Simulation summary

compound & space group & functional & result \\
\hline
MgCu$_2$TiS$_4$ & I$\bar{4}$ & DFT (LDA) & cell volume (16 atoms) 301.4 Å³ \\
cubic SnO$_2$ & Pa$\bar{3}$ & DFT-HSE06 & cell volume V (12 atoms) 131.6 Å³ \\
AcNiGe$_2$ & I4$_1$/amd & DFT-r2SCAN & unit cell volume (Z = 8) 661.8 Å³; volume per atom 20.68 Å³ \\
Y8AlSb3Te4 & R-3m & DFT-PBEsol & cell volume (hexagonal axes) 1357 Å³; number of atoms in the cell 48 \\
PdInSn & R3m & DFT-PBEsol & unit cell volume (hexagonal axes) 188.9 Å³; number of formula units Z 3 \\
Ta$_8$AsS & P4mm & DFT-r2SCAN & volume of the conventional unit cell 177.7 Å³; number of atoms in the cell 10 \\
CrGaB$_2$O$_6$ & R$\bar{3}$ & PET-OMat-S (machine-learned potential) & cell volume V (hexagonal axes) 269.8 Å³; number of atoms in the cell 30; volume per atom 8.993 Å³ \\
Na$_4$Cd$_2$CS$_2$ & P4/mmm & DFT-r2SCAN & cell volume 186.2 Å³; number of atoms in the cell 9 \\
Na$_5$AuO$_2$(CO$_3$) & Pmm2 & DFT-r2SCAN & unit cell volume 184.4 Å³; number of atoms in the cell 12 \\
Rb$_2$Pt$_3$Se$_4$ & Fmmm & optB88-vdW & unit cell volume (36 atoms) 971.1 Å³ \\
WMoS2Se2 & Cm & PBE+D3(BJ) & cell volume (12 atoms) 222.1 Å³ \\
MgW$_3$H$_5$ & R3m & DFT-r2SCAN & volume of the unit cell (hexagonal axes) 231.1 Å³; number of formula units Z 3 \\
NbVMoSi & Ama2 & PET-OMat-S (machine-learned potential) & volume of the unit cell (Z = 4) 238.0 Å³; volume per atom 14.87 Å³ \\
BaSr$_2$Zn$_3$O$_6$ & C2 & PET-OMAD-S (machine-learned potential) & unit-cell volume (24 atoms) 372.7 Å³; volume per atom 15.53 Å³ \\
Ga$_2$SiS$_5$ & C2/m & r2SCAN+rVV10 & unit cell volume 726.4 Å³; number of formula units Z 4 \\
Ge2ZrTiO6 & P4/mmm & SevenNet-0 (machine-learned potential) & unit cell volume (10 atoms) 130.6 Å³ \\
LaYGeN$_2$O$_2$ & P3m1 & SevenNet-0 (machine-learned potential) & cell volume V (Z = 1) 120.9 Å³; volume per atom 17.27 Å³ \\
NiCu$_6$Zn$_5$ & Immm & DFT-r2SCAN & volume of the unit cell (24 atoms) 291.8 Å³; volume per atom 12.16 Å³ \\
cubic perovskite LaNiO$_3$ & - & MACE-MPA-0 (machine-learned potential) & conventional cell volume (Z = 1) 58.42 Å³ \\
Ge$_6$S$_3$Se$_2$Te & P4/mmm & DFT-PBE & unit cell volume (12 atoms) 267.6 Å³ \\
wurtzite GaN & P63mc & DFT-PBE & unit cell volume 47.00 Å³; number of atoms in the cell 4; volume per atom 11.75 Å³ \\
triclinic Si$_2$Sb$_2$TeSe$_5$ & P1, No. 1 & optPBE-vdW & cell volume (10 atoms) 289.5 Å³ \\
rocksalt RbBr & - & DFT-PBEsol & cell volume V (8 atoms) 320.7 Å³ \\
Ca$_3$PdO$_4$ & C2/m & DFT-r2SCAN & volume of the unit cell (16 atoms) 213.3 Å³ \\